First-principles data

PET-OMat-S (machine-learned potential) run on Ba₂NiCd (R3m) finished: lowest zone-center optical phonon frequency (negative if imaginary) = 47.90 cm-1
DFT-PBEsol run on MgPb₂SnS₄ (P2/m), +2.4% axial strain in the [100] direction finished: lowest zone-center optical phonon frequency (negative if imaginary) = 41.96 cm-1
DFT-PBEsol run on V2Mn (I4/mmm), -1% biaxial strain in the (110) plane finished: lowest zone-center optical phonon frequency (negative if imaginary) = 227.3 cm-1
r²SCAN+D3(BJ)-ATM run on CsPdO₆Br (P312) finished: lowest zone-center optical phonon frequency (negative if imaginary) = 53.79 cm-1, mean electronic dielectric constant ε∞ = 4.431, mean long-wavelength refractive index = 2.105
DFT-PBEsol run on A15 Cr₃Si, (001) plane strained biaxially by -1.2% finished: lowest zone-center optical phonon frequency (negative if imaginary) = 221.9 cm-1
DFT (LDA) run on Li₂Ca₂PAs (P-6m2) finished: lowest zone-center optical phonon frequency (negative if imaginary) = 58.91 cm-1
DFT-PBEsol run on RbK₃N₄F₂ (Cm), pressure: 15 GPa finished: lowest zone-center optical phonon frequency (negative if imaginary) = 71.08 cm-1
DFT-PBEsol run on ScAlO₃ (P2₁/m), (100) plane strained biaxially by +1.5% finished: lowest zone-center optical phonon frequency (negative if imaginary) = 123.2 cm-1, mean electronic dielectric constant ε∞ = 3.578, mean long-wavelength refractive index = 1.891
MACE-MPA-0 (machine-learned potential) run on Pb₂Cd₃SeTe₄ (I4mm) finished: lowest zone-center optical phonon frequency (negative if imaginary) = -69.48 cm-1
SOGGA run on CuPdAs (F-43m) finished: lowest zone-center optical phonon frequency (negative if imaginary) = 139.8 cm-1
DFT-PBEsol run on ZnCdSn₃O₈ (Cm) finished: lowest zone-center optical phonon frequency (negative if imaginary) = 96.89 cm-1
DFT-PBEsol run on BaAuIn₅ (P4/mmm) finished: lowest zone-center optical phonon frequency (negative if imaginary) = 43.82 cm-1, basal-plane resistivity due to electron-phonon scattering at 300 K = 27.32 uOhm cm, phonon-limited resistivity along the c axis at 300 K = 39.80 uOhm cm, λ = 0.777, electron MFP at 300 K = 5.341 nm
DFT (LDA) run on CaLaBiTe (R3m) finished: lowest zone-center optical phonon frequency (negative if imaginary) = 88.43 cm-1
GAM run on Ga₂BN₃ (Imm2) finished: lowest zone-center optical phonon frequency (negative if imaginary) = 168.5 cm-1
hybrid DFT (HSE06) run on LiFeBr₄ (I-4) finished: lowest zone-center optical phonon frequency (negative if imaginary) = 30.19 cm-1
DFT (r2SCAN) run on WAs2 (C2/m), +1% uniaxial strain along [010] finished: lowest zone-center optical phonon frequency (negative if imaginary) = 121.2 cm-1
hybrid DFT (HSE06) run on AgInTe₂O₈ (C2/m) finished: lowest zone-center optical phonon frequency (negative if imaginary) = 35.18 cm-1
HSE06+D3 run on solid hydrogen peroxide (HO) (P4₁2₁2) finished: lowest zone-center optical phonon frequency (negative if imaginary) = 90.89 cm-1
SevenNet-l3i5 (machine-learned potential) run on Co₂NiSn (P4/mmm), at the lattice parameters of Pd₂NiSn finished: lowest zone-center optical phonon frequency (negative if imaginary) = 17.24 cm-1
DFT-PBEsol run on RuPt (P4/mmm), +2.25% shear strain between [100] and [001] finished: lowest zone-center optical phonon frequency (negative if imaginary) = 159.0 cm-1
rVV10 run on C₆N₄ (P2₁/c), pressure: 0.5 GPa finished: lowest zone-center optical phonon frequency (negative if imaginary) = 44.99 cm-1
DFT-PBEsol run on KRb₂VO₄ (I-42m), pressure: 2.5 GPa finished: lowest zone-center optical phonon frequency (negative if imaginary) = 27.64 cm-1, mean electronic dielectric constant ε∞ = 2.901, mean long-wavelength refractive index = 1.703, signed birefringence (nε − nω) = -0.020
PET-MAD-S 1.6 (machine-learned potential) run on InGa₃Sb₄ (P-4m2) finished: lowest zone-center optical phonon frequency (negative if imaginary) = 43.82 cm-1, κl,avg (300 K) = 16.01 W/m-K, lattice contribution to the thermal conductivity normal to the c axis at 300 K = 17.59 W/m-K, c-axis κ_lat at 300 K = 12.85 W/m-K, isotopically pure lattice thermal conductivity κ_pure at 300 K, averaged over x, y and z = 16.18 W/m-K
PET-MAD-S 1.6 (machine-learned potential) run on Hf2GaBi3 (P-4m2), -3% biaxial strain in the (001) plane finished: lowest zone-center optical phonon frequency (negative if imaginary) = 57.06 cm-1